{"formula": "lutetium rhodium germanide LuRhGe", "sg": "Pnma", "xc": "r²SCAN", "remark": "metallic, and in good metals electrons carry most of the heat", "bulk over shear modulus": 2.13, "longitudinal sound speed [km/s]": 4.54, "transverse sound speed [km/s]": 2.44, "mean sound speed [km/s]": 2.73, "Debye temperature [K]": 311, "minimum lattice thermal conductivity [W/(m K)]": 0.77}